Computed values

| Crystal | Symmetry | Functional | Result |
|---|---|---|---|
| BaMg6Ag2 | P4/mmm | r²SCAN | cell volume V (Z = 1) 224.0 Å³; volume per atom 24.89 Å³ |
| tetragonal YZn3Al4 | No. 123 | r²SCAN+SOC | cell volume V (8 atoms) 143.1 Å³ |
| orthorhombic BaCa2Zn11 | No. 71 | SevenNet-0 (machine-learned potential) | cell volume V 557.8 Å³; number of atoms in the cell 28; volume per atom 19.92 Å³ |
| trigonal TaSn3S4Se4 | No. 156 | rVV10 | cell volume V (12 atoms) 286.8 Å³ |